With mBEEF, we obtain for Fr5HF4 (No. 87) a volume of the conventional unit cell (20 atoms) of 626.7 Å³.
Calculations on Re3B (Cmcm) with PBE+D3 yield a volume of the conventional unit cell (Z = 4) of 196.3 Å³.
Calculations on Ti5C2S (No. 12) with r2SCAN meta-GGA yield a volume of the conventional unit cell (32 atoms) of 417.0 Å³.
Calculations on rock-salt ZnO (Fm-3m) with DFT (PBE) yield a volume of the conventional unit cell of 81.65 Å³ and a number of atoms in the cell of 8.